Calculated properties

## MgAg₃Sn₂ (space group Cmcm)
r2SCAN results
plasma energy ħω_p: 5.41 eV
vF,rms: 8.59 ×10⁵ m/s
ρλ: 15.3 ×10⁻¹⁶ Ω m²
smallest principal plasma frequency: 4.96 eV
max. plasma freq.: 5.79 eV
electrical resistivity times electron mean free path (ρ·λ) for transport along the best axis: 13.4 ×10⁻¹⁶ Ω m²

## SrCu₅Si₂ (space group Immm)
r2SCAN results
plasma energy ħω_p: 5.49 eV
vF,rms: 7.05 ×10⁵ m/s
ρλ: 11.9 ×10⁻¹⁶ Ω m²
smallest principal plasma frequency: 4.62 eV
max. plasma freq.: 5.94 eV
electrical resistivity times electron mean free path (ρ·λ) for transport along the best axis: 10.4 ×10⁻¹⁶ Ω m²

## Zn₂In₂Sn (space group P4/mbm)
r2SCAN results
plasma energy ħω_p: 8.23 eV
vF,rms: 11.5 ×10⁵ m/s
ρλ: 8.86 ×10⁻¹⁶ Ω m²
smallest principal plasma frequency: 7.85 eV
max. plasma freq.: 8.42 eV
electrical resistivity times electron mean free path (ρ·λ) for transport along the best axis: 8.42 ×10⁻¹⁶ Ω m²

## Tl₅AsSe (space group P2₁/m)
r²SCAN+rVV10 results
plasma energy ħω_p: 1.70 eV
vF,rms: 4.49 ×10⁵ m/s
ρλ: 80.7 ×10⁻¹⁶ Ω m²
smallest principal plasma frequency: 1.56 eV
max. plasma freq.: 1.84 eV
electrical resistivity times electron mean free path (ρ·λ) for transport along the best axis: 70.9 ×10⁻¹⁶ Ω m²